First-principles data

compound & space group & case & functional & computed direct band gap [eV] \\
\hline
Zn₄As₃P₅ & P1 & on the lattice of Cd4As3P5 & HSE06 & 2.003 \\
Rb2KTcO4 & I-4 & at 7.5 GPa & PBEsol & 1.240 \\